First-principles data

Crystal	Space group	Functional	Result
AcH2F6	C2/m, No. 12	r2SCAN meta-GGA	E above hull 88 meV per atom; cohesion energy 4.21 eV/atom; density 5.02 g cm⁻³; ΔH_f (incl. SOC) -2.709 eV/atom
C12H10BrCuN6	P-1	r2SCAN+rVV10	E above hull 255 meV per atom; cohesion energy 4.98 eV/atom; density 2.06 g cm⁻³
C18H8Cl2CuI2N2O2	P2_1/c, No. 14	r2SCAN+rVV10	E above hull 321 meV per atom; cohesion energy 5.27 eV/atom; density 2.48 g cm⁻³; ΔH_f (incl. SOC) -0.053 eV/atom
Gd5As2O10F	P1	r2SCAN meta-GGA	E above hull 0.0 meV per atom; cohesion energy 6.22 eV/atom; density 6.86 g cm⁻³
TlMnBrCl2	P4/mmm, No. 123	r2SCAN+U+rVV10	E above hull 29 meV per atom; density 5.18 g cm⁻³; ΔH_f (incl. SOC) -1.304 eV/atom
SrHgSiS4	Ama2, No. 40	r2SCAN+rVV10	E above hull 0.0 meV per atom; cohesion energy 4.00 eV/atom; density 4.43 g cm⁻³; ΔH_f (incl. SOC) -1.169 eV/atom
MgPoO3	Pnma	r2SCAN meta-GGA	E above hull 0.0 meV per atom; cohesion energy 4.33 eV/atom; density 7.75 g cm⁻³; ΔH_f (incl. SOC) -1.725 eV/atom
silver copper platinum oxide Ag2CuPtO4	P2/m, No. 10	r2SCAN meta-GGA	E above hull 0.0 meV per atom; cohesion energy 3.84 eV/atom; density 8.50 g cm⁻³; ΔH_f (incl. SOC) -0.514 eV/atom